Formula; Space group; Method; Result
δ-VN; -; r2SCAN+rVV10; "unit cell volume 70.88 Å³; number of atoms in the cell 8"
Hf(CN2)2; No. 15; GGA-PBE; unit cell volume (Z = 4) 478.8 Å³
Sr2TiAlO6; No. 225; GGA-PBEsol; "unit cell volume 452.7 Å³; number of formula units Z 4"
NaBaSF; No. 129; GGA-PBEsol; unit cell volume (8 atoms) 175.4 Å³